When YMn₄P₂ (P4₂/mnm, tetragonal) is calculated with r2SCAN, the logarithmic derivative of the magnetic moment with respect to volume is 1.39 and the bulk modulus −V(∂P/∂V) is 85.0 GPa.

We ran r2SCAN on Ti₃TaFe (C2/m, monoclinic) and found that its logarithmic derivative of the magnetic moment with respect to volume is 5.75 and its bulk modulus −V(∂P/∂V) is 135 GPa.

We ran r2SCAN on Gd₃NbO₇ (Pc, monoclinic) and found that its logarithmic derivative of the magnetic moment with respect to volume is 0.01 and its bulk modulus −V(∂P/∂V) is 113 GPa.

We ran r2SCAN on AgCuPO4 (Pbca) and found that its logarithmic derivative of the magnetic moment with respect to volume is -0.02 and its bulk modulus −V(∂P/∂V) is 74.3 GPa.

We ran r2SCAN on ZrVB2 (Amm2) and found that its logarithmic derivative of the magnetic moment with respect to volume is 4.49 and its bulk modulus −V(∂P/∂V) is 199 GPa.

When CuIrO₄ (I4₁md, tetragonal) is calculated with r2SCAN, the logarithmic derivative of the magnetic moment with respect to volume is 2.81 and the bulk modulus −V(∂P/∂V) is 216 GPa.

We ran r²SCAN+U on Co₂O(PO₄) (C2/c, monoclinic) and found that its logarithmic derivative of the magnetic moment with respect to volume is 0.15 and its bulk modulus −V(∂P/∂V) is 155 GPa.

We ran r2SCAN on Ti₂CoIr (P4/mmm, tetragonal) and found that its logarithmic derivative of the magnetic moment with respect to volume is 1.36 and its bulk modulus −V(∂P/∂V) is 203 GPa.

We ran r²SCAN+U on AlMoO₃ (P2₁/m, monoclinic) and found that its logarithmic derivative of the magnetic moment with respect to volume is 0.58 and its bulk modulus −V(∂P/∂V) is 115 GPa.

We ran r²SCAN+U on SrAg₃Mn₄O₁₂ (Im3̄, cubic) and found that its logarithmic derivative of the magnetic moment with respect to volume is 0.96 and its bulk modulus −V(∂P/∂V) is 170 GPa.

When EuAl₂ (Fd3̄m, cubic) is calculated with r2SCAN, the logarithmic derivative of the magnetic moment with respect to volume is 0.05 and the bulk modulus −V(∂P/∂V) is 60.5 GPa.

We ran r2SCAN on Hf3TiFe4 (P4/mmm) and found that its logarithmic derivative of the magnetic moment with respect to volume is 5.61 and its bulk modulus −V(∂P/∂V) is 166 GPa.

When Ni2Pt6Ga (C2/m) is calculated with r2SCAN, the logarithmic derivative of the magnetic moment with respect to volume is 1.63 and the bulk modulus −V(∂P/∂V) is 225 GPa.

We ran r2SCAN on Ti₂CrRh (P4/mmm, tetragonal) and found that its logarithmic derivative of the magnetic moment with respect to volume is 3.44 and its bulk modulus −V(∂P/∂V) is 167 GPa.

We ran r2SCAN on V₂RuGe (Ama2, orthorhombic) and found that its logarithmic derivative of the magnetic moment with respect to volume is 10.0 and its bulk modulus −V(∂P/∂V) is 222 GPa.

When Ni₅AlSi (P4/mmm, tetragonal) is calculated with r2SCAN, the logarithmic derivative of the magnetic moment with respect to volume is 2.38 and the bulk modulus −V(∂P/∂V) is 195 GPa.